Computed values

| compound | symmetry | functional | result |
|---|---|---|---|
| triclinic C9H13Cl2N3O4PtS | P-1, no. 2 | r2SCAN+rVV10 | formation energy -0.25 eV/atom |
| rhombohedral Ag6MgZn8 | R-3, no. 148 | DFT (r2SCAN) | width of hyperbolic range 0.00 eV; mean interband ε2 from 800 to 2500 nm 61 |